FeCo4Pd in P6/mmm | r2SCAN | ΔE_f 0.01 eV per atom
Ag2PdF8 in C2/m | r2SCAN | formation energy relative to the convex hull 37 meV atom⁻¹ | energy of cohesion 2.89 eV per atom | D_calc 5.32 g/cm3
MgHg3Se4 in R3m | r2SCAN0 | calculated bandgap 1.15 eV
Gd4Zr3O12 in P-1, at 600 kelvin | r2SCAN | κ_L 1.8 W/(m·K) | monoisotopic lattice thermal conductivity 1.8 W/(m·K) | lattice thermal conductivity κ_L for 100 nm grains 1.6 W/(m·K) | phononic thermal diffusivity 0.63 mm²/s | isochoric heat capacity per unit volume 2.87 MJ/(m³ K) | anharmonic phonon linewidth as a percentage of phonon frequency (weighted by heat capacity) 6.6